Computed values

formula, space group, functional, result
Y3SbSe2, P-3m1, r²SCAN+rVV10, ⟨V_Bader⟩(Y) 16.4 Å^3; ⟨V_Bader⟩(Sb) 39.5 Å^3; ⟨V_Bader⟩(Se) 32.3 Å^3
ZrNi2Sn2, P4/nmm, r2SCAN, ⟨V_Bader⟩(Zr) 16.9 Å^3; ⟨V_Bader⟩(Ni) 15.6 Å^3; ⟨V_Bader⟩(Sn) 20.8 Å^3
SrErCuS3, Cmcm, r2SCAN, ⟨V_Bader⟩(Sr) 18.6 Å^3; ⟨V_Bader⟩(Er) 14.3 Å^3; ⟨V_Bader⟩(Cu) 13.0 Å^3; ⟨V_Bader⟩(S) 27.5 Å^3
La4PtGa12, Im-3m, r2SCAN, ⟨V_Bader⟩(La) 21.7 Å^3; ⟨V_Bader⟩(Pt) 25.7 Å^3; ⟨V_Bader⟩(Ga) 19.8 Å^3
V2Br3Cl, C2/m, r²SCAN+U+rVV10, ⟨V_Bader⟩(V) 11.8 Å^3; ⟨V_Bader⟩(Br) 32.2 Å^3; ⟨V_Bader⟩(Cl) 28.6 Å^3
Ti3Pd12Ag, P4/mmm, r2SCAN, ⟨V_Bader⟩(Ti) 9.5 Å^3; ⟨V_Bader⟩(Pd) 16.3 Å^3; ⟨V_Bader⟩(Ag) 15.4 Å^3
NiRhO4, P2/m, r²SCAN+U, ⟨V_Bader⟩(Ni) 7.4 Å^3; ⟨V_Bader⟩(Rh) 10.1 Å^3; ⟨V_Bader⟩(O) 10.3 Å^3
NiRuAl2, Fm-3m, r2SCAN, ⟨V_Bader⟩(Ni) 15.4 Å^3; ⟨V_Bader⟩(Ru) 24.1 Å^3; ⟨V_Bader⟩(Al) 5.2 Å^3
Tl2HgPaBr6, P1, r²SCAN+rVV10, ⟨V_Bader⟩(Tl) 31.3 Å^3; ⟨V_Bader⟩(Hg) 41.7 Å^3; ⟨V_Bader⟩(Pa) 20.8 Å^3; ⟨V_Bader⟩(Br) 38.2 Å^3
C12H10CoKN10, C2/c, r²SCAN+rVV10, ⟨V_Bader⟩(K) 21.1 Å^3; ⟨V_Bader⟩(Co) 7.7 Å^3; ⟨V_Bader⟩(C) 10.2 Å^3; ⟨V_Bader⟩(N) 19.3 Å^3; ⟨V_Bader⟩(H) 4.3 Å^3
BaHfS3, R-3c, r2SCAN, ⟨V_Bader⟩(Ba) 26.7 Å^3; ⟨V_Bader⟩(Hf) 12.1 Å^3; ⟨V_Bader⟩(S) 28.2 Å^3
W6Mo, R-3, r2SCAN, ⟨V_Bader⟩(W) 16.1 Å^3; ⟨V_Bader⟩(Mo) 14.8 Å^3